1. Cs4BeP2 [C2/m]: HSE06 calculated direct band gap 2.39 eV
2. cubic zinc peroxide: r2SCAN+rVV10 calculated direct band gap 3.01 eV
3. KInBr3 [R-3]: optB86b-vdW calculated direct band gap 2.19 eV
4. TaNSe [R-3m]: HSE06 calculated direct band gap 0.75 eV